Computed values

According to r²SCAN, the (100) surface plane of cubic LuNi4Cd (#216) (top layer half a layer of Lu, then 2 Ni) has a γ_surf of 2.0 J/m2.

According to LDA, the (100) surface of MgCd4Se5 (I-4) (19.1 Å film) (remark: doubtful: it includes the strain energy of another functional's geometry) has a γ_surf of 0.8 J/m2.

According to r²SCAN+rVV10, the (001) surface plane of orthorhombic CdSnAsP (#24) (alternative slab cut) (remark: may be polar) has a γ_surf of 1.1 J/m2.

At the r²SCAN level, the (013) surface of Cu2ZrF8 (I222) (ending in F over F and F) shows a γ_surf of 0.5 J/m2.

At the r²SCAN+rVV10 level, the (001) surface of Cs2PdAu2 (Cmce) shows a γ_surf of 0.5 J/m2.

At the r²SCAN+rVV10 level, the (201) surface plane of monoclinic SrCaN (#12) shows a γ_surf of 0.6 J/m2.

According to r²SCAN+rVV10, the (10-11) surface plane of rhombohedral NOF3 (trifluoramine oxide) (#160) has a γ_surf of 0.1 J/m2.

According to OFR2, the (010) surface of SrPtZn (Pnma) (8.9 Å film) (remark: doubtful: it includes the strain energy of another functional's geometry) has a γ_surf of 1.0 J/m2.